By experiment, one obtains for CeAl2 (cubic Laves) a Sommerfeld coefficient of 140.1 mJ/(mol K²).

By experiment, one obtains for PrRu4As12 (Im-3, polycrystal, filled skutterudite) a Sommerfeld coefficient of 95 mJ/(mol K²).

Measurements on LiV2O4 (Fd-3m, spinel, approximate value) yield a Sommerfeld coefficient of 450.1 mJ/(mol K²).

By experiment, one obtains for NbN0.81C0.09 (Fm-3m, B1) a Sommerfeld coefficient of 3.44 mJ/(mol K²).

Measurements on CeOs2 (P63/mmc, polycrystal, C14 (MgZn2 type), fit 6-14 K, low-temperature upturn disregarded) yield a Sommerfeld coefficient of 21.99 mJ/(mol K²).

Measurements on Nb0.993O0.007 yield a Sommerfeld coefficient of 7.37 mJ/(mol K²).

By experiment, one obtains for YbAs (in 3 T field, below 1 K) a Sommerfeld coefficient of 200 mJ/(mol K²).

By experiment, one obtains for Ti (P63/mmc, hcp) a Sommerfeld coefficient of 3.32 mJ/(mol K²).

By experiment, one obtains for URu2Si2 a Sommerfeld coefficient of 40 mJ/(mol K²).

By experiment, one obtains for Mo0.221Re0.222Ru0.278Pd0.102Pt0.183 (hcp) a Sommerfeld coefficient of 2.79 mJ/(mol K²).

Measurements on Ti0.7Ta0.3S2 yield a Sommerfeld coefficient of 3.99 mJ/(mol K²).

By experiment, one obtains for Ni (Fm-3m, fcc) a Sommerfeld coefficient of 7.1 mJ/(mol K²).

By experiment, one obtains for Gd (α) a Sommerfeld coefficient of 4.48 mJ/(mol K²).

Measurements on UPt3 (normal state, extrapolated to 0 K) yield a Sommerfeld coefficient of 360 mJ/(mol K²).

Measurements on Nb0.5V0.5 yield a Sommerfeld coefficient of 8.16 mJ/(mol K²).

Measurements on Nb yield a Sommerfeld coefficient of 8.5 mJ/(mol K²).

By experiment, one obtains for URu2Si2 (tetragonal, paramagnetic state, just above the Néel temperature) a Sommerfeld coefficient of 180 mJ/(mol K²).

By experiment, one obtains for Mn3SbN (P4/mmm, tetragonal antiperovskite, fit to specific heat below 10 K) a Sommerfeld coefficient of 7.05 mJ/(mol K²).

Measurements on Cu yield a Sommerfeld coefficient of 0.693 mJ/(mol K²).

By experiment, one obtains for UNi2Si2 (I4/mmm, ThCr2Si2 type) a Sommerfeld coefficient of 22 mJ/(mol K²).

By experiment, one obtains for CePt4Ge12 (filled skutterudite) a Sommerfeld coefficient of 105.1 mJ/(mol K²).

Measurements on Ir yield a Sommerfeld coefficient of 3.1 mJ/(mol K²).

By experiment, one obtains for Zn (hexagonal) a Sommerfeld coefficient of 0.63 mJ/(mol K²).

By experiment, one obtains for Nb0.85Ta0.15 a Sommerfeld coefficient of 7.35 mJ/(mol K²).